Calculated properties

r2SCAN+rVV10 run on R-3m PtCoO2(0001) on P-1 Mg2V2O7(010) finished: shortest interatomic distance across the interface = 1.97 Å, dipole potential step across the interface = -0.313 eV
r2SCAN+rVV10 run on Ni5Ge3 (100)/Ba2SnO4 (001) junction finished: shortest interatomic distance across the interface = 1.85 Å, dipole potential step across the interface = 2.96 eV
r2SCAN+rVV10 run on Ti2O (10-10)/FeSi2 (201) junction finished: shortest interatomic distance across the interface = 2.32 Å, dipole potential step across the interface = -0.79 eV
r2SCAN+rVV10 run on Y2BiO2 (001)/NaCl (100) junction finished: shortest interatomic distance across the interface = 3.09 Å, dipole potential step across the interface = 2.36 eV
r2SCAN+rVV10 run on TiSi (210)/TaON (100) junction finished: shortest interatomic distance across the interface = 1.90 Å, dipole potential step across the interface = -0.602 eV
r2SCAN+rVV10 run on Ta5B6 (010)/Cu (100) junction finished: shortest interatomic distance across the interface = 2.01 Å
r2SCAN+rVV10 run on TaIrTe4 (001)/CuInSe2 (101) junction finished: shortest interatomic distance across the interface = 2.58 Å, dipole potential step across the interface = -0.38 eV
r2SCAN+rVV10 run on Ag (100)/IrP3 (100) junction finished: shortest interatomic distance across the interface = 2.49 Å, dipole potential step across the interface = -0.841 eV
r2SCAN+rVV10 run on Pt (100)/ZrCoBi (100) junction finished: shortest interatomic distance across the interface = 2.48 Å, dipole potential step across the interface = 2.26 eV
r2SCAN+rVV10 run on Pt (110)/CsGeI3 (11-20) junction finished: shortest interatomic distance across the interface = 2.34 Å, dipole potential step across the interface = -0.0460 eV
r2SCAN+rVV10 run on Ti2O3 (11-20)/BeSiN2 (100) junction finished: shortest interatomic distance across the interface = 1.63 Å, dipole potential step across the interface = -0.30 eV
r2SCAN+rVV10 run on MoB (001)/SrNiF6 (11-20) junction finished: shortest interatomic distance across the interface = 1.35 Å, dipole potential step across the interface = -2.84 eV
r2SCAN+rVV10 run on BiAlO3 (11-20)/Cs2ZrCl6 (110) junction finished: shortest interatomic distance across the interface = 1.96 Å
r2SCAN+rVV10 run on P63/mmc Ru(0001) on P63/m Si3N4(10-10) finished: shortest interatomic distance across the interface = 2.10 Å, dipole potential step across the interface = -0.25 eV
r2SCAN+rVV10 run on Ir (100)/Sb2Se3 (100) junction finished: shortest interatomic distance across the interface = 2.37 Å, dipole potential step across the interface = 0.51 eV
r2SCAN+rVV10 run on HfB2 (10-11)/Zn2SnO4 (100) [spinel (110)] junction finished: shortest interatomic distance across the interface = 1.96 Å, dipole potential step across the interface = -1.27 eV
r2SCAN+rVV10 run on ZrN (100)/HfSiO4 (101) junction, fit 2 finished: shortest interatomic distance across the interface = 2.16 Å, dipole potential step across the interface = -0.354 eV
r2SCAN+rVV10 run on Pm-3m LaB6(111) on Fd-3m Si(111) finished: shortest interatomic distance across the interface = 2.11 Å
r2SCAN+rVV10 run on Zr5Si3 (10-10)/hexagonal GaN (11-20) junction finished: shortest interatomic distance across the interface = 2.37 Å, dipole potential step across the interface = -0.772 eV
r2SCAN+rVV10 run on Ni3P (100)/ScN (100) junction finished: shortest interatomic distance across the interface = 1.91 Å, dipole potential step across the interface = 1.35 eV
r2SCAN+rVV10 run on Zr5Te6 (11-20)/ZrS3 (001) junction finished: shortest interatomic distance across the interface = 2.43 Å, dipole potential step across the interface = -1.09 eV
r2SCAN+rVV10 run on NbC (100)/RbGeI3 (100) junction finished: shortest interatomic distance across the interface = 2.07 Å, dipole potential step across the interface = -1.83 eV
r2SCAN+rVV10 run on NdCd (110)/rhombohedral BaTiO3 (11-20) junction finished: shortest interatomic distance across the interface = 2.38 Å, dipole potential step across the interface = -0.15 eV
r2SCAN+rVV10 run on YB2 (10-10)/InGaO3 (0001) junction finished: shortest interatomic distance across the interface = 1.29 Å, dipole potential step across the interface = 0.18 eV